First-principles data

Within r²SCAN, NbBAsO (space group P4/nmm) is found to have a conventional cell volume (Z = 2) of 103.5 Å³ and a volume per atom of 12.93 Å³. Within AM05, Cd4SSe2Te (space group R3m) is found to have a conventional cell volume (hexagonal axes) of 697.8 Å³ and a number of atoms in the cell of 24. KLaSn2O6 (space group P4/mmm) was studied in SevenNet-0 (machine-learned potential), where its conventional cell volume equals 138.5 Å³ and its number of atoms in the cell equals 10. Within vdW-DF-C09, ordered AlP0.4As0.6 (space group C2) is found to have a conventional cell volume of 448.0 Å³ and a number of atoms in the cell of 20. Within PET-MAD-S 1.6 (machine-learned potential), Mg5Ag6Cd (space group Immm) is found to have a conventional cell volume of 434.5 Å³ and a number of formula units Z of 2. Within GGA-PBEsol, K2NaH2F (space group Cm) is found to have a conventional cell volume of 436.9 Å³ and a number of formula units Z of 4. Within r²SCAN, ZnBeSi2N4 (space group I-4) is found to have a conventional cell volume of 148.5 Å³ and a number of atoms in the cell of 16. Within r²SCAN, GdCo12B6 (space group R-3m) is found to have a conventional cell volume (hexagonal axes, 57 atoms) of 558.0 Å³. LiSi2N3 (space group Imm2) was studied in r²SCAN, where its conventional cell volume (12 atoms) equals 115.1 Å³ and its volume per atom equals 9.590 Å³. Within r²SCAN, MgGa5O8 (space group F-43m) is found to have a conventional cell volume (Z = 4) of 595.8 Å³. quadruple perovskite SrCu3Sn4O12 was studied in MACE-MPA-0 (machine-learned potential), where its conventional cell volume equals 473.5 Å³ and its number of atoms in the cell equals 40. Within GGA-PBEsol, AuZn2Ge (space group P63/mmc) is found to have a conventional cell volume (8 atoms) of 137.0 Å³. YCu2P2 (space group P-3m1) was studied in GGA-PBEsol, where its conventional cell volume equals 81.64 Å³ and its number of atoms in the cell equals 5. triarsenic acid (space group P-1) was studied in rev-vdW-DF2, where its conventional cell volume equals 184.9 Å³ and its number of atoms in the cell equals 18. GaB3SbP3 (space group R3m) was studied in GGA-PBEsol, where its conventional cell volume (hexagonal axes, 24 atoms) equals 360.4 Å³. Within MACE-MPA-0 (machine-learned potential), CoPd7 (space group I4/mmm) is found to have a conventional cell volume of 240.0 Å³, a number of atoms in the cell of 16 and a volume per atom of 15.00 Å³.